{"compound": "C26H10F2N4Se2", "space_group": "P-1, triclinic", "method": "r2SCAN+rVV10", "Se 4p PDOS per atom integrated over occupied states": 3.7, "occupied Se 4p band centre relative to the VBM [eV]": -3.09, "F 2p PDOS per atom integrated over occupied states": 5.2, "occupied F 2p band centre relative to the VBM [eV]": -6.96}
{"compound": "TiAlO3", "space_group": "Pnma, orthorhombic", "system": "under biaxial strain of +3% in the (001) plane", "method": "GGA-PBEsol", "net magnetic moment μ [μB/atom]": 0.20}
{"compound": "MnCl2", "space_group": "P21", "system": "on the lattice of CrCl2", "method": "HSE06 hybrid DFT", "theoretical electronic band gap [eV]": 4.77}
{"compound": "DyCoO3", "space_group": "Pnma", "system": "at 600 K", "method": "r2SCAN+U", "percentage ratio of third-order to harmonic forces under classical thermal sampling": 20, "four-phonon share of heat-carrying phonon scattering in per cent": 9, "100 × κ_C/(κ_P + κ_C)": 11}
{"compound": "BaCa2Te3", "space_group": "P-3m1", "system": "(10-10) surface, ending in half a plane of BaTe over CaTe", "method": "r2SCAN+rVV10", "surface energy σ [J m⁻²]": 0.79}
{"compound": "LaRh2P2", "space_group": "P4/nmm", "system": "(100) surface, 8.3 Å film", "method": "r2SCAN+SOC", "electron work function [eV]": 3.90}
{"compound": "K3AlS3", "space_group": "C2/m, monoclinic", "method": "r2SCAN+rVV10", "electric field gradient (EFG) V_zz at aluminum nuclei [×10²¹ V/m²]": 2.08, "EFG asymmetry parameter η at the Al site": 0.63, "modulus of the aluminum nuclear quadrupole coupling e²Qq/h [MHz]": 7.36, "highest pure quadrupole resonance frequency of aluminum [MHz]": 2.07}
{"compound": "CaAlN", "space_group": "P4/nmm, tetragonal", "method": "r2SCAN, from the optical spectrum", "free-carrier plasma energy [eV]": 4.85}
{"compound": "ZrNbHg6", "space_group": "Amm2, orthorhombic", "method": "r2SCAN meta-GGA", "density ρ [g/cc]": 13.91, "mean NN distance [Å]": 3.046, "length of lattice vector a [Å]": 8.654, "b [Å]": 6.190, "unit cell dimension c [Å]": 18.55, "mean distance d_avg of the 12 nearest atoms from the Hg site [Å]": 3.082}
{"compound": "HfPd6Al", "space_group": "Amm2", "method": "DFT-LDA", "mean density of states in a window of roughly ±0.4 eV centred on E_F [states/eV per atom]": 0.481}
{"compound": "SrAl2Si2", "space_group": "P-3m1", "system": "(10-11) surface", "method": "r2SCAN meta-GGA", "electron work function [eV]": 3.46}
{"compound": "LiNpTi2O8", "space_group": "C2/m", "method": "r2SCAN meta-GGA", "distance to the convex hull [meV/atom]": 79, "atomisation energy per atom [eV per atom]": 6.06, "density ρ [g/cc]": 5.62, "formation energy with SOC [eV per atom]": -2.923}
{"compound": "ZnInAlF6", "space_group": "Imma", "method": "r2SCAN shifted to the HSE06 gap", "long-wavelength refractive index": 1.62, "high-frequency dielectric constant": 2.64, "index of refraction n for 589 nm light": 1.66, "long-wavelength birefringence": 0.037, "birefringence Δn at 589 nm": 0.049, "Abbe number": 26}
{"compound": "Ag7S5", "space_group": "C2/m, monoclinic", "method": "r2SCAN meta-GGA", "unscreened intraband plasma energy [eV]": 3.17, "minimum unscreened ħω_p over polarizations [eV]": 1.16, "lowest plasmon energy ħω_pl [eV]": 15.59, "−ε_1/ε_2 at 633 nm": 0.35, "solar absorptance of an opaque sample [%]": 55, "visible light transmission (VLT) through a 10 nm film [%]": 78}
{"compound": "TiCoRuZn", "space_group": "P4mm", "method": "r2SCAN meta-GGA", "formation energy from the elements [eV per atom]": -0.34}
{"compound": "CaScZn2", "space_group": "P4/mmm, tetragonal", "method": "r2SCAN meta-GGA", "plasma frequency [eV]": 4.35, "Fermi velocity v_F (rms) [×10⁵ m/s]": 5.45, "product of electrical resistivity ρ and carrier mean free path λ [×10⁻¹⁶ Ω m²]": 15.1, "plasma frequency along the direction where it is lowest [eV]": 3.68, "Drude plasma energy (maximum over directions) [eV]": 5.46, "resistivity × MFP along the best axis [×10⁻¹⁶ Ω m²]": 10.3}
{"compound": "BaCa2Zn2Si2", "space_group": "R-3m, rhombohedral", "method": "r2SCAN meta-GGA", "unscreened intraband plasma energy [eV]": 2.80, "minimum unscreened ħω_p over polarizations [eV]": 1.33, "lowest plasmon energy ħω_pl [eV]": 11.92, "solar absorptance of an opaque sample [%]": 55, "visible light transmission (VLT) through a 10 nm film [%]": 23, "spectral extent of optical hyperbolicity [eV]": 0.16}
{"compound": "K3Pa2PuSe6", "space_group": "C2/m", "method": "r2SCAN+rVV10", "mean Bader charge on potassium atoms [e]": 0.79, "mean Bader charge on protactinium atoms [e]": 1.95, "mean Bader charge on plutonium atoms [e]": 1.54, "mean Bader charge on selenium atoms [e]": -1.30}
{"compound": "CrMnAl4", "space_group": "P4/mmm, tetragonal", "method": "r2SCAN meta-GGA", "Cr 3d PDOS at E_F (states/eV/Cr atom)": 0.40, "Mn 3d PDOS at E_F (states/eV/Mn atom)": 0.57, "Al 3p PDOS at E_F (states/eV/Al atom)": 0.13}
{"compound": "C12H16CaK2N12O16", "space_group": "C2/m, monoclinic", "system": "v_N defect, on the 4g position, fractional coordinates 0, 0.15, 0", "method": "r2SCAN+rVV10 with HSE06 band edges", "remark": "further charges may be stable", "0–0 transition energy for electron capture starting from charge state +1 [eV]": 3.15, "lattice relaxation energy for electron capture by the +1 charge state [eV]": 1.01, "mean phonon energy ħω for electron capture at q = +1 [meV]": 163, "lower-bound estimate of the Huang–Rhys parameter S for electron trapping in charge state +1": 6.2, "classical ΔE_b for nonradiative electron capture at charge +1 [eV]": 1.14, "emission maximum assuming radiative electron capture by a center of charge +1 [eV]": 2.15}
{"compound": "Sr5(BO3)3Cl", "space_group": "C2221", "method": "r2SCAN meta-GGA", "frequency of the most intense Raman mode [cm^-1]": 920, "area percentage of the strongest Raman peak": 18, "scattering efficiency per unit path length and solid angle of the strongest Raman peak [×10⁻⁹ per cm per sr]": 15, "Raman scattering efficiency integrated over the whole spectrum [×10⁻⁹ per cm per sr]": 81, "average electronic dielectric constant": 2.93}
{"compound": "NaCl-type CdS", "system": "under biaxial strain of +0.5% in the (110) plane", "method": "rVV10", "lowest optical-branch frequency at the BZ center (negative for an imaginary mode) [cm^-1]": 113.0}
{"compound": "BiIn3S6", "space_group": "P2_1/m, monoclinic", "method": "r2SCAN+rVV10 and r2SCAN", "Fröhlich electron-phonon coupling parameter for holes": 3.48, "polaron binding energy E_p (holes) [meV]": 90, "m_pol (holes) [m_0]": 5.1, "effective LO phonon energy ħω_LO [meV]": 25}
{"compound": "1L ZrSe2 contacted by Ti (10-10)", "method": "r2SCAN+rVV10", "remark": "the sheet didn't stay whole", "work per unit area to rigidly separate the interface [J m⁻²]": 2.99, "interfacial spacing [Å]": 1.61, "work function Φ of the contact [eV]": 4.01, "change in vacuum level upon adsorption of the 2D material [eV]": 1.10}
{"compound": "rhombohedral TiF3", "space_group": "R-3c, rhombohedral", "method": "B3LYP", "m_spin(Ti) [μ_B]": 0.72}
{"compound": "amorphous lithium silicon boron aluminum oxide (Si/(Li+Si+B+Al) = 0.3, B/(Li+Si+B+Al) = 0.27, Al/(Li+Si+B+Al) = 0.08)", "method": "r2SCAN+rVV10", "remark": "a learned potential made the glass", "ε_∞": 2.35, "static relative permittivity": 6.11}
{"compound": "K2Au2ThSe4", "space_group": "C2/m, monoclinic", "method": "r2SCAN+rVV10", "mean K Bader volume [Å³]": 21.0, "mean Au Bader volume [Å³]": 23.3, "mean Th Bader volume [Å³]": 21.1, "mean Se Bader volume [Å³]": 32.6}
{"compound": "MgAuZn2", "space_group": "Pmmn", "method": "r2SCAN meta-GGA", "electric field gradient (EFG) V_zz at magnesium nuclei [×10²¹ V/m²]": 0.66, "EFG asymmetry parameter η at the Mg site": 0.26, "modulus of the magnesium nuclear quadrupole coupling e²Qq/h [MHz]": 3.16, "highest pure quadrupole resonance frequency of magnesium [MHz]": 0.937, "electric field gradient (EFG) V_zz at zinc nuclei [×10²¹ V/m²]": 1.05, "EFG asymmetry parameter η at the Zn site": 0.99}
{"compound": "MgZr2Co2", "space_group": "P4/mbm", "method": "r2SCAN meta-GGA", "unscreened intraband plasma energy [eV]": 2.43, "minimum unscreened ħω_p over polarizations [eV]": 2.31, "lowest plasmon energy ħω_pl [eV]": 14.57, "solar absorptance of an opaque sample [%]": 43, "visible light transmission (VLT) through a 10 nm film [%]": 21, "spectral extent of optical hyperbolicity [eV]": 0.00}
{"compound": "ZrNI/MoSe2 heterobilayer", "method": "r2SCAN+rVV10", "binding energy between the layers [meV/Å^2]": 15.91, "interlayer spacing [Å]": 3.673, "dipole-induced potential step at the interface [eV]": -0.076}
{"compound": "Sr2FeVO6", "space_group": "P4/mmm, tetragonal", "method": "r2SCAN+U", "bulk modulus B_0 [GPa]": 166}
{"compound": "Li4NiWO6", "space_group": "C2, monoclinic", "method": "r2SCAN+U shifted to the HSE06 gap", "direct absorption edge (α = 1 μm⁻¹) [eV]": 4.12, "theoretical E_onset − E_g [eV]": 0.15, "direct absorption edge (α = 10 μm⁻¹) [eV]": 4.36, "direct absorption coefficient at 589 nm [per μm]": 0.00, "ideal PCE at 0.5 μm absorber thickness (direct transitions only) [%]": 0.0}